First-principles data

DFT-LDA run on sodium tin tribromide (space group Cmc21, no. 36) finished: effective mass of electrons = 0.55 m0
r²SCAN run on Ti2O(AsO4)2·H2O (space group C2, no. 5) finished: enthalpy of formation = -2.03 eV/atom
r²SCAN run on PtIrCa (space group Imma, no. 74) finished: number of electrons in occupied 5d states per Ir atom = 8.2, centre of gravity of the occupied Ir 5d states with respect to the Fermi energy = -2.65 eV, number of electrons in occupied 5d states per Pt atom = 9.1, centre of gravity of the occupied Pt 5d states with respect to the Fermi energy = -3.61 eV
HSE run on sinoite (disilicon dinitride oxide), nitrogen vacancy (VN) (remark: v_N can rearrange into a lower defect; shallow levels aren't counted) finished: lowest stable charge state = -2 e